CsYAs2S7 in C2, #5 by r2SCAN+rVV10 => ΔE_hull 54 meV/atom, cohesive energy of the solid 3.83 eV/atom, calculated density 3.19 g cm⁻³
KPt2Se3 in R-3m, #166 by r2SCAN+rVV10 => ΔE_hull 0.0 meV/atom, cohesive energy of the solid 4.26 eV/atom, calculated density 7.41 g cm⁻³, E_form (SOC) -0.693 eV/atom
Rb2ThF6 in P-62m, #189 by r²SCAN => ΔE_hull 0.0 meV/atom, cohesive energy of the solid 5.29 eV/atom, calculated density 5.50 g cm⁻³, E_form (SOC) -3.877 eV/atom
KLiMnO2 in C2/m, #12 by r2SCAN+U => ΔE_hull 0.0 meV/atom, calculated density 3.29 g cm⁻³
FeTaO4 in C2/m by r2SCAN+U => ΔE_hull 9 meV/atom, calculated density 6.51 g cm⁻³, E_form (SOC) -2.580 eV/atom
KCd3Cl7·4H2O in P2_1/m, #11 by r2SCAN+rVV10 => ΔE_hull 0.0 meV/atom, cohesive energy of the solid 3.25 eV/atom, calculated density 3.17 g cm⁻³
39H-SiC by r²SCAN => ΔE_hull 0.0 meV/atom, cohesive energy of the solid 6.44 eV/atom, calculated density 3.22 g cm⁻³ [lab value: SiC (4H, P63mc): density 3.208 g/cm³ (288 K); SiC (β (cubic), F-43m): cohesive energy 6.34 eV per atom]
MgMn4O8 in Pm by r2SCAN+U => ΔE_hull 74 meV/atom, calculated density 4.52 g cm⁻³
CeZr2N4 in R-3m, #166 by r²SCAN => ΔE_hull 41 meV/atom, cohesive energy of the solid 6.65 eV/atom, calculated density 6.79 g cm⁻³
Cs2CuHgF6 in I4/mmm, #139 by r²SCAN => ΔE_hull 0.0 meV/atom, cohesive energy of the solid 3.39 eV/atom, calculated density 6.05 g cm⁻³, E_form (SOC) -2.288 eV/atom
Ba2ZrTiN4 in P4mm, #99 by r²SCAN => ΔE_hull 8 meV/atom, cohesive energy of the solid 5.72 eV/atom, calculated density 5.70 g cm⁻³
K4LaNp3S8 in R-3m, #166 by r2SCAN+rVV10 => ΔE_hull 0.0 meV/atom, cohesive energy of the solid 4.96 eV/atom, calculated density 4.78 g cm⁻³, E_form (SOC) -1.973 eV/atom
Cu2PdO4 in P-1 by r²SCAN => ΔE_hull 81 meV/atom, cohesive energy of the solid 3.88 eV/atom, calculated density 6.72 g cm⁻³
Na2Th(PO4)2 in C2/c by r²SCAN => ΔE_hull 0.0 meV/atom, cohesive energy of the solid 5.79 eV/atom, calculated density 4.79 g cm⁻³, E_form (SOC) -2.899 eV/atom
Cs2SnS4 in C2/m, #12 by r2SCAN+rVV10 => ΔE_hull 18 meV/atom, cohesive energy of the solid 3.46 eV/atom, calculated density 3.61 g cm⁻³, E_form (SOC) -0.983 eV/atom
SrZrSe3 in Pnma, #62 by r2SCAN+rVV10 => ΔE_hull 0.0 meV/atom, cohesive energy of the solid 5.10 eV/atom, calculated density 5.36 g cm⁻³
BaCaMgAs2 in Cmc2_1, #36 by r2SCAN+rVV10 => ΔE_hull 0.0 meV/atom, cohesive energy of the solid 3.79 eV/atom, calculated density 4.18 g cm⁻³
Pr2SnI2 in P-3m1, #164 by r2SCAN+rVV10 (remark: 4f levels left out) => ΔE_hull 0.0 meV/atom, calculated density 5.62 g cm⁻³, E_form (SOC) -1.345 eV/atom
HgGeTeO6 in P312 by r²SCAN => ΔE_hull 0.0 meV/atom, cohesive energy of the solid 3.80 eV/atom, calculated density 7.40 g cm⁻³, E_form (SOC) -1.160 eV/atom
K2Sb4O11 in C2/m, #12 by r²SCAN => ΔE_hull 0.0 meV/atom, cohesive energy of the solid 4.20 eV/atom, calculated density 4.65 g cm⁻³, E_form (SOC) -1.657 eV/atom
CaTeO3·H2O in P2_1/c, #14 by r2SCAN+rVV10 => ΔE_hull 0.0 meV/atom, cohesive energy of the solid 4.37 eV/atom, calculated density 3.95 g cm⁻³, E_form (SOC) -1.766 eV/atom
La6BO6N3 in Cmcm, #63 by r²SCAN => ΔE_hull 0.0 meV/atom, cohesive energy of the solid 6.74 eV/atom, calculated density 6.48 g cm⁻³ [lab value: density 6.437 g/cm³ (orthorhombic, calculated from X-ray cell)]
Ho2ZrS5 in Pnma, #62 by r²SCAN (remark: 4f levels left out) => ΔE_hull 0.0 meV/atom, calculated density 5.99 g cm⁻³
TiRuCl6 in P31m, #157 by r2SCAN+U+rVV10 => ΔE_hull 0.0 meV/atom, calculated density 3.24 g cm⁻³
SrAcGaS4 in P21/m by r2SCAN+rVV10 => ΔE_hull 38 meV/atom, cohesive energy of the solid 4.95 eV/atom, calculated density 4.83 g cm⁻³, E_form (SOC) -1.934 eV/atom
AgCrTiS4 in P2, #3 by r²SCAN => ΔE_hull 17 meV/atom, cohesive energy of the solid 4.32 eV/atom, calculated density 4.16 g cm⁻³
Ra5TeS4 in C2/m, #12 by r2SCAN+rVV10 => ΔE_hull 26 meV/atom, cohesive energy of the solid 4.52 eV/atom, calculated density 6.09 g cm⁻³, E_form (SOC) -2.203 eV/atom
Cs4Sb2O5 in Cm, #8 by r2SCAN+rVV10 => ΔE_hull 11 meV/atom, cohesive energy of the solid 3.78 eV/atom, calculated density 4.90 g cm⁻³, E_form (SOC) -1.692 eV/atom
Pb2TiVO6 in I4mm, #107 by r2SCAN+U => ΔE_hull 8 meV/atom, calculated density 7.50 g cm⁻³, E_form (SOC) -2.246 eV/atom
C2H7K2NO13V2 in P-1, #2 by r2SCAN+U+rVV10 => ΔE_hull 447 meV/atom, calculated density 2.45 g cm⁻³
SrCa3V4O12 in Pm, #6 by r2SCAN+U => ΔE_hull 20 meV/atom, calculated density 4.57 g cm⁻³
Ti5O8 in P1, #1 by r2SCAN+U => ΔE_hull 30 meV/atom, calculated density 4.30 g cm⁻³